compound & symmetry & functional & remark & result \\
\hline
CoSnH6 & R-3 & RPA@r²SCAN & - & ΔEf 0.4 eV/atom \\
Zn2Se3O8 & C2/c & r²SCAN shifted to the HSE06 gap & - & refractive index in the long-wavelength limit 1.87; electronic contribution to the dielectric constant 3.51; real part of the complex refractive index at 589 nm 1.91; long-wavelength Δn 0.174; Δn at 589 nm 0.196; reciprocal dispersive power 33 \\
ordered Mg0.5Cd0.5Te & Cm & r²SCAN and r²SCAN+rVV10 & signs depend on the cell's orientation & linear electro-optic coefficient r11 3.97 pm/V; linear electro-optic coefficient r42 -3.38 pm/V; linear electro-optic coefficient r23 -3.31 pm/V; linear electro-optic coefficient r31 -2.20 pm/V; linear electro-optic coefficient r53 -2.11 pm/V; linear electro-optic coefficient r21 -1.65 pm/V \\
V2Se3 & C2/m & r²SCAN+rVV10 & - & bulk layer spacing d 6.56 Å; closest interlayer contact distance 3.61 Å \\
Li2Ni3SbO8 & R-3 & r²SCAN+U & - & mean local plus induced spin moment per Ni atom 1 Bohr magnetons \\
NaCeOsH6 & F-43m & r2SCAN & - & Nv at 300 K 2.1e+21 cm⁻³; VB1–VB2 splitting in the spin channel of the VBM 1.58 eV; absolute VBM↑–VBM↓ separation 1.57 eV \\
CuTa2Se5 & Cmcm & r²SCAN+rVV10 & - & Vzz at the Cu nucleus 2.11 ×10²¹ V/m²; ηQ(Cu) 0.10; Cu NQCC (absolute value) 11.2 MHz; highest zero-field quadrupole resonance frequency of the Cu nuclei 5.62 MHz; Vzz at the Ta nucleus -17.8 ×10²¹ V/m²; ηQ(Ta) 0.68 \\
TiMnGa & P63/mmc & r2SCAN & - & L* (CIELAB colour) 78; redness (a*) 0.00; b* coordinate in CIELAB colour space 8; CIELAB chroma C* 8 \\